Simulation summary

Crystal & Space group & Theory & Result \\
\hline
rhombohedral Sc-Ta-Co compound ScTa₂Co₉ & R3̄m, #166 & r2SCAN & formation energy relative to the convex hull 49 meV per atom; cohesive energy per atom 5.30 eV/atom; density of states at the Fermi energy 1.03 per eV per atom; bare Sommerfeld coefficient 29.2 mJ/(mol K²); crystallographic density Dx 10.15 g/cm^3; DFT+SOC formation energy -0.091 eV/atom \\
Cd2GeSiAs4 & I-4 & r²SCAN+rVV10 & S_vib(50 K) 42.4 J/(mol K); S_vib(100 K) 105.6 J/(mol K); S_vib(200 K) 208.0 J/(mol K); S_vib(298 K) 279.2 J/(mol K); S_vib(600 K) 412.8 J/(mol K); S_vib(1000 K) 513.6 J/(mol K) \\